We ran r²SCAN + spin-orbit coupling on NbOI3 (niobium oxytriiodide) (#5) (remark: The undoped crystal's own electrons and holes change the coefficient by 10 μV/K or more up to 10¹⁹ per cm³ at 900 K, and the second set's often at heavier doping and lower temperature too. Those values hang on the gap, and on giving electrons and holes the same relaxation time. r2SCAN usually makes a gap too narrow. HSE06 gives these bands a gap of 1.42 eV) and found that its undoped thermopower S at 600 K with relaxation time inversely proportional to the DOS is 783 μV K⁻¹ and its undoped thermopower S at 900 K with relaxation time inversely proportional to the DOS is 547 μV K⁻¹.
We ran r²SCAN+rVV10 with HSE06 band edges on ZrSi2(021) on a Sc2S3(001) substrate (remark: this method failed a lab check: a barrier's change between two metals on one substrate) and found that its electron injection barrier is 0.286 eV and its hole injection barrier is 1.65 eV.